compound & method & rigidity modulus [GPa] & E-modulus [GPa] \\
\hline
scheelite-type hafnium germanate & r²SCAN & 104 & 272 \\